Calculations on Ca5P8 (No. 12) (+1% (001) biaxial strain) with DFT-r2SCAN yield an average electron effective mass of 0.50 m₀.
With DFT-PBEsol, we obtain for Ba2CdTe2F2 (No. 115) an average electron effective mass of 0.26 m₀.
With r²SCAN+rVV10, we obtain for CsGaS3 (P21/c) an average electron effective mass of 2.10 m₀.
Calculations on MgIn2SiO6 (No. 148) with r²SCAN+rVV10 yield an average electron effective mass of 0.31 m₀.
With DFT-r2SCAN, we obtain for Cu4P3Se4 (No. 2) an average electron effective mass of 0.55 m₀.
With DFT-r2SCAN, we obtain for Hf2ON2 (No. 1) an average electron effective mass of 0.66 m₀.
With r²SCAN+rVV10, we obtain for RbBrCl2 (No. 166) an average electron effective mass of 1.30 m₀.
Calculations on Sr3GeO (Pnma) with r²SCAN+rVV10, without spin-orbit coupling, over all directions yield an average electron effective mass of 0.25 m₀.
With optB86b-vdW, we obtain for Mg2YNbO6 (No. 146) (remark: doubtful) an average electron effective mass of 2.09 m₀.
Calculations on Rb2Cd2InCl7 (No. 139) with r²SCAN+rVV10 yield an average electron effective mass of 0.49 m₀.
Calculations on RbSbSeS (P-1) with r²SCAN+rVV10 yield an average electron effective mass of 0.51 m₀.
With DFT-r2SCAN, we obtain for CsZnPdF5 (Imma) an average electron effective mass of 2.10 m₀.